When Cs3Ge3BrCl8 [Amm2] is calculated with r2SCAN+rVV10, the volume of the conventional unit cell (30 atoms) is 922.8 Å³ and the volume per atom is 30.76 Å³.
When intermetallic Mg2Pd4SnBi [R-3m] is calculated with r2SCAN, the unit cell volume (hexagonal axes, 24 atoms) is 421.4 Å³.
We ran r2SCAN on Bi2NiO4 [P42/mbc] and found that its unit cell volume (Z = 4) is 441.0 Å³ and its volume per atom is 15.75 Å³.
We ran PBE on TmNiBeSi [Cmc21] and found that its unit cell volume (16 atoms) is 238.4 Å³.
We ran HSE06 on Ga2AlB2Sb5 [R3m] and found that its unit cell volume (hexagonal axes) is 731.7 Å³ and its number of formula units Z is 3.
When MgZnSSe [P3m1] is calculated with SevenNet-l3i5+D3(BJ) (machine-learned potential), the unit cell volume is 90.39 Å³ and the number of formula units Z is 1.
We ran r2SCAN on scandium niobium boride (Sc2NbB5) [Pmma] and found that its unit-cell volume is 330.9 Å³, its number of atoms in the cell is 32 and its volume per atom is 10.34 Å³.
We ran r2SCAN+rVV10 on cesium strontium zinc chloride (CsSrZnCl5) [C2/c] and found that its volume of the unit cell (Z = 4) is 1055 Å³.
When magnesium copper manganese oxide (Mg6CuMnO8) [P4/mmm] is calculated with PBE+U, the volume of the conventional unit cell is 157.0 Å³ and the number of atoms in the cell is 16.
When sodium cerium fluoride (NaCeF4) [I4_1/amd] is calculated with r2SCAN+U, the unit cell volume is 353.0 Å³ and the number of atoms in the cell is 24.
When cesium potassium telluride (CsKTe) [R-3m] is calculated with r2SCAN, the conventional cell volume (hexagonal axes) is 948.5 Å³ and the number of formula units Z is 6.
We ran r2SCAN on ordered AgIn0.5Al0.5O2 [P2/m] and found that its unit cell volume is 102.5 Å³ and its number of atoms in the cell is 8.
When hcp cadmium [P6_3/mmc] is calculated with AM05, the unit cell volume is 41.50 Å³, the number of atoms in the cell is 2 and the volume per atom is 20.75 Å³.
When GdBi2O4F [P4/mmm] is calculated with r2SCAN, the cell volume is 125.8 Å³, the number of atoms in the cell is 8 and the volume per atom is 15.73 Å³.
When rubidium calcium hafnium selenide (Rb2CaHfSe4) [C2/m] is calculated with PBEsol, the conventional cell volume (16 atoms) is 453.7 Å³.
When ordered Hf0.5Zr0.5GeO4 [Pm] is calculated with MACE-MPA-0 (machine-learned potential), the unit-cell volume (12 atoms) is 140.0 Å³.